Simulation summary

compound	space group	method	result
Al2NbTi	I4/mmm	r2SCAN meta-GGA	unit cell volume (8 atoms) 130.4 Å³
Ti2WS2Se2Te2	P3m1	rVV10	unit cell volume (18 atoms) 418.5 Å³; volume per atom 23.25 Å³
V7NbY8O32	I-4	B3LYP	unit cell volume 1169 Å³; number of formula units Z 2
GdNaSSe	R3m	GGA-PBEsol	unit cell volume (hexagonal axes) 287.4 Å³; number of atoms in the cell 12; volume per atom 23.95 Å³
HfAsSb	P4/nmm	PET-MAD-S 1.6 (machine-learned potential)	unit cell volume 132.0 Å³; number of formula units Z 2
OsCsP	P4/nmm	r²SCAN+rVV10	unit cell volume 194.0 Å³; number of formula units Z 2
Co2SrCO	Fmmm	GGA-PBE	unit cell volume 633.3 Å³; number of formula units Z 8
antifluorite magnesium plumbide	-	DFT-LDA	unit cell volume (Z = 4) 306.8 Å³
Co4Ni4Pd	Cmcm	r2SCAN meta-GGA	unit cell volume (36 atoms) 401.0 Å³; volume per atom 11.14 Å³
In2Ga3Sb5	R3m	PET-OMAD-S (machine-learned potential)	unit cell volume (hexagonal axes) 928.0 Å³; number of atoms in the cell 30
Sn3Ni2Fe	Cmmm	GGA-PBE	unit cell volume 212.2 Å³; number of formula units Z 2
GaRu5	Cmmm	GGA-PBEsol	unit cell volume 162.8 Å³; number of formula units Z 2; volume per atom 13.57 Å³